{"formula": "orthorhombic La2FeSbO7", "sg": "Imma, orthorhombic", "xc": "r2SCAN+U shifted to the HSE06 gap", "refractive index at 589 nm (along a)": 2.16, "refractive index at 589 nm (along b)": 2.08, "refractive index at 589 nm (along c)": 2.10}
{"formula": "BaDyCuTe3", "sg": "Cmcm", "xc": "r2SCAN+rVV10 shifted to the HSE06 gap", "refractive index at 589 nm (along a)": 3.28, "refractive index at 589 nm (along b)": 3.19, "refractive index at 589 nm (along c)": 3.29}
{"formula": "rhombohedral LiAgSn2Br6", "sg": "R3, rhombohedral", "xc": "r2SCAN+rVV10 shifted to the HSE06 gap", "refractive index at 589 nm (across c)": 2.33, "refractive index at 589 nm (along c)": 2.28}
{"formula": "C2Br2F4", "sg": "P21/c", "xc": "r2SCAN+rVV10 shifted to the HSE06 gap", "refractive index at 589 nm (at 11° from c)": 1.54, "refractive index at 589 nm (along b)": 1.58, "refractive index at 589 nm (at 34° from a)": 1.76}
{"formula": "tetragonal CsTlSe", "sg": "P4/nmm, tetragonal", "xc": "r2SCAN+rVV10 shifted to the HSE06 gap", "refractive index at 589 nm (across c)": 2.92, "refractive index at 589 nm (along c)": 2.99}
{"formula": "orthorhombic NdTiO3", "sg": "Pnma, orthorhombic", "xc": "r2SCAN+U shifted to the HSE06 gap", "refractive index at 589 nm (along a)": 2.55, "refractive index at 589 nm (along b)": 2.37, "refractive index at 589 nm (along c)": 2.53}
{"formula": "triclinic C8H5ClN4", "sg": "P-1, triclinic", "xc": "r2SCAN+rVV10 shifted to the HSE06 gap", "refractive index at 589 nm (at 29° from a)": 1.53, "refractive index at 589 nm (at 35° from b)": 1.92, "refractive index at 589 nm (at 15° from c)": 2.19}
{"formula": "monoclinic Al2O3", "sg": "C2/c, monoclinic", "xc": "r2SCAN shifted to the HSE06 gap", "refractive index at 589 nm (at 34° from c)": 1.68, "refractive index at 589 nm (along b)": 1.69, "refractive index at 589 nm (at 47° from a)": 1.70, "expt.": "Al2O3 (phase not stated): refractive index = 1.771 (single crystal, at 546.1 nm, in the basal plane, 300 K)"}